DFT results

[r2SCAN+rVV10] Mg4NiTe4 in P-43m: computed energy band gap = 1.18 eV
[r2SCAN] PrGa2 in P6/mmm (remark: metallic, and in good metals electrons carry most of the heat): ratio of bulk modulus to shear modulus = 1.25, speed of sound (longitudinal) = 4.83 km s⁻¹, shear sound velocity = 3.01 km s⁻¹, mean acoustic wave velocity = 3.31 km s⁻¹, T_Debye = 347 K, κ_min = 0.75 W/mK
[r2SCAN] La2Co15Al2 in R-3m: mean Bader effective charge QB of La = 1.38 e, mean Bader effective charge QB of Co = -0.39 e, mean Bader effective charge QB of Al = 1.54 e
[GAM] CaCdAsH in P6_3mc, +1.5% uniaxial strain along [11-20]: computed Eg (direct) = 1.092 eV
[r2SCAN] NiRuZnGe in Pmmm: reflectance at 450 nm = 48 %, reflectance at 550 nm = 53 %, reflectance at 633 nm = 56 %, reflectance at 650 nm = 56 %
[PET-OMat-S (machine-learned potential)] NaLiWO4 in I-4: average volume per atom = 17.0 Å³ per atom
[r2SCAN] Ni5PbGe in P4/mmm, on the lattice of Pt5PbGe: elastic stiffness coefficient c33 = 42.61 GPa, elastic stiffness coefficient c44 = 14.73 GPa, VRH Poisson's ratio = 0.211, aggregate compressional wave velocity VP = 2.574 km s⁻¹, polycrystalline transverse sound velocity = 1.558 km s⁻¹, Debye temperature derived from elastic moduli = 199.9 K
[r2SCAN] Sc3Pd2AuIn3 in P-62m: unscreened Drude plasma energy = 3.22 eV, minimum unscreened plasma energy over polarizations = 1.99 eV, position of the lowest plasmon resonance = 11.53 eV, LSPR quality factor −ε′/ε″ (λ = 633 nm) = 0.27, fraction of incident sunlight absorbed by an opaque specimen = 43 %, T_lum (film thickness 10 nm) = 25 %
[r2SCAN] TlCaRhF6 in Imma: electric field gradient Vzz at Rh = 4.80 ×10²¹ V/m², EFG asymmetry parameter η at the Rh site = 0.04
[r2SCAN+rVV10] amorphous Al56Hf39Ti5 oxide (remark: a learned potential made the glass): material density = 6.11 g/cm^3
[r2SCAN] La2MoO6 in I4_1/acd: gravimetric heat capacity (T = 300 K) = 0.383 J g⁻¹ K⁻¹
[r2SCAN] MgPd4Pt35 in I4/m: shear modulus G = 64 GPa, Young's modulus = 178 GPa
[r2SCAN] cesium diuranate in C2/m: root-mean-square displacement of Cs along one axis at 0 K = 0.049 Å, root-mean-square displacement of U along one axis at 0 K = 0.029 Å, root-mean-square displacement of O along one axis at 0 K = 0.068 Å
[r2SCAN+rVV10] AgCdCl6 in P-1: hull distance = 36 meV per atom, cohesive energy of the solid = 2.31 eV atom⁻¹, D_calc = 3.32 g/cm^3
[HSE06] Ga7P2As2Sb3 in I-4m2 (remark: doubtful: it includes the strain energy of another functional's geometry): formation enthalpy = -0.33 eV atom⁻¹
[r2SCAN] Sc2MnZn6 in P-3m1: total magnetic moment per atom = 0.00 Bohr magnetons per atom
[HSE06] BaB2Se4 in Cc, N_Se center, site 4a at 0.31 0.05 0.79 (remark: further charges may be stable): ε(+/0) − Ev = 0.23 eV, Ec − ε(+/0) = 2.69 eV, ε(0/-) − Ev = 0.78 eV, Ec − ε(0/-) = 2.15 eV
[r2SCAN+rVV10 and r2SCAN] Ag3TaTe4 in P-43m: position of the strongest infrared absorption band = 199 1/cm, infrared intensity IIR of the strongest IR-active phonon = 98.7 km/mol, ΣI_IR = 130 km/mol, highest LO frequency of the IR-active modes = 201 1/cm
[r2SCAN] CaZn6Ge2 in P4/mmm: intraband plasma frequency = 5.92 eV, rms band velocity at the Fermi level = 10.5 ×10⁵ m/s, electrical resistivity times electron MFP = 15.4 ×10⁻¹⁶ Ω m², smallest principal plasma frequency = 5.72 eV, ħω_p (max) = 6.30 eV, product of bulk resistivity and mean free path (ρ0λ) along the optimal axis = 14.3 ×10⁻¹⁶ Ω m²
[r2SCAN+rVV10] Tl2Sn3I8 in C2/m: electric field gradient Vzz at Tl = -5.95 ×10²¹ V/m², EFG asymmetry parameter η at the Tl site = 0.31
[r2SCAN] YSc2Rh in Pnma: formation enthalpy = -0.53 eV atom⁻¹
[r2SCAN] Ra2LaPaO6 in Fm-3m: m*_DOS (electrons) = 35 mₑ, NC (300 K) = 5.1e+21 cm⁻³, spacing of the two lowest CBs = 0.34 eV, mh* = 0.88 mₑ, hole DOS mass mdh = 4.5 mₑ, valence band effective density of states Nv at room temperature = 2.4e+20 cm⁻³
[HSE06] CuZn2AlS4 in I-42m, F on S's site: ε(+/-) − Ev = 2.13 eV, Ec − ε(+/-) = 0.95 eV
[r2SCAN with HSE06 band edges] Y2OS2 in P2_1/c, Cr_Y center, site 4e at 0.36 0.55 0.25 (remark: further charges may be stable): 300 K emission peak width (FWHM) for capture of a CBM electron by the 0 charge state = 0.51 eV